Within r²SCAN+rVV10, ZrSnS3 (space group Pnma) is found to have a bulk modulus of 33 GPa.